Simulation summary

cadmium palladium fluoride CdPdF6 (#148), Pd interstitial (Pd(i)) | r2SCAN with HSE06 band edges (remark: further charges may be stable) | (+/2+) double donor level above the valence band 2.07 eV | (+/2+) double donor level below the conduction band 2.01 eV
MgCuSn (F-43m), (100) surface, ending in half a plane of Cu over MgSn | DFT (r2SCAN) | azimuthally averaged tensile surface stress 0.1 N/m